Calculated properties

Calculations on InGeTe3 [R-3] with HSE06 yield a volume of the conventional unit cell (hexagonal axes) of 1028 Å³ and a number of atoms in the cell of 30.
With PBEsol, we obtain for HfMoZn4 [F-43m] a volume of the conventional unit cell of 347.5 Å³ and a number of atoms in the cell of 24.
With r2SCAN+rVV10, we obtain for Na2CN2 [C2/m] a volume of the conventional unit cell of 125.6 Å³ and a number of formula units Z of 2.
Calculations on Nd3Pt4Al4 [Immm] with PBE yield a volume of the conventional unit cell (Z = 2) of 444.0 Å³ and a volume per atom of 20.18 Å³.
Calculations on Cu4Pt [C2/m] with EAM (force field) yield a volume of the conventional unit cell of 117.2 Å³ and a number of atoms in the cell of 10.
With r2SCAN, we obtain for SrLaZnNbO6 [P1] (remark: doubtful) a volume of the conventional unit cell (Z = 1) of 127.9 Å³.
Calculations on rock-salt zinc(II) oxide with PBEsol+D3(BJ) yield a volume of the conventional unit cell of 75.53 Å³ and a number of formula units Z of 4.
Calculations on Ge3Si [P-3m1] with GFN1-xTB (tight binding) yield a volume of the conventional unit cell of 189.9 Å³, a number of formula units Z of 2 and a volume per atom of 23.74 Å³.
Calculations on Sr3Ti2SnO9 [P-3m1] with r2SCAN+rVV10 yield a volume of the conventional unit cell of 184.6 Å³, a number of formula units Z of 1 and a volume per atom of 12.31 Å³.
Calculations on K2NaScF6 double perovskite with PBE yield a volume of the conventional unit cell (Z = 4) of 638.0 Å³.
With LDA+SOC, we obtain for UReB3 [P6_3/mmc] a volume of the conventional unit cell of 109.6 Å³, a number of atoms in the cell of 10 and a volume per atom of 10.96 Å³.
With PBEsol, we obtain for Si2Ge3 [R3m] a volume of the conventional unit cell (hexagonal axes) of 646.4 Å³, a number of atoms in the cell of 30 and a volume per atom of 21.55 Å³.
Calculations on Ti4CN2 [I4/mmm] with r2SCAN yield a volume of the conventional unit cell of 153.9 Å³ and a number of atoms in the cell of 14.
With PBEsol, we obtain for Ir2C [Pnnm] a volume of the conventional unit cell of 71.31 Å³ and a number of atoms in the cell of 6.
With r2SCAN, we obtain for Zr6PtCd [F4132] a volume of the conventional unit cell (Z = 8) of 1354 Å³ and a volume per atom of 21.16 Å³.
With r2SCAN+rVV10, we obtain for C14H15BrO4S [P-1] a volume of the conventional unit cell (Z = 2) of 699.3 Å³.